[r²SCAN] La3(BO3)S3 (P-1): shear modulus = 39.8 GPa, Young's modulus = 104 GPa, Poisson ratio = 0.30, density = 4.94 g/cm³, hydrostatic bulk modulus = 85.4 GPa, universal anisotropy index = 0.17
[r²SCAN] Ca2Au5Zn5 (Pmmm): shear modulus = 32.9 GPa, Young's modulus = 88.2 GPa, Poisson ratio = 0.34, density = 10.3 g/cm³, hydrostatic bulk modulus = 91.4 GPa, universal anisotropy index = 0.14